DFT results

When InGa3Sb2As2 (P3m1) is calculated with PET-MAD-S 1.6 (machine-learned potential), the cell volume is 218.2 Å³ and the number of formula units Z is 1.
We ran PET-OMAD-S (machine-learned potential) on the Ni-Pt-Ag-Bi compound Ni2PtAg3Bi6 (R-3) and found that its unit cell volume (hexagonal axes, 36 atoms) is 813.2 Å³.
When C18H8O6Re2 (P21/c) is calculated with r2SCAN+rVV10, the cell volume (68 atoms) is 832.3 Å³.
When LaWO3N (Ima2) is calculated with r²SCAN, the unit-cell volume (24 atoms) is 394.8 Å³ and the volume per atom is 16.45 Å³.
When corundum-type Ti2O3 (R-3c) is calculated with r2SCAN+D4, the volume of the unit cell (hexagonal axes, 30 atoms) is 307.2 Å³.
We ran r²SCAN on Cu (Fm-3m) and found that its conventional cell volume (4 atoms) is 45.94 Å³ and its volume per atom is 11.48 Å³.
When BiSb3S6 (P21/m) is calculated with HSE06+D3, the cell volume V (Z = 2) is 463.0 Å³ and the volume per atom is 23.15 Å³.
When Ta5VAu2 (P-4m2) is calculated with r²SCAN, the conventional cell volume (Z = 1) is 138.1 Å³.
When the Sc-Co-In compound Sc6Co2In (Immm) is calculated with r²SCAN, the cell volume V (36 atoms) is 731.9 Å³ and the volume per atom is 20.33 Å³.
We ran r²SCAN on the Ni-Pd compound Ni3Pd (P63/mmc) and found that its unit cell volume is 94.16 Å³ and its number of atoms in the cell is 8.
We ran r²SCAN on yttrium zirconium nitride (YZr2N3) (I4/mmm) and found that its unit-cell volume is 153.6 Å³ and its number of atoms in the cell is 12.
When RbAu (Pm-3m) is calculated with PBE+SOC, the volume of the conventional unit cell is 73.63 Å³ and the number of formula units Z is 1.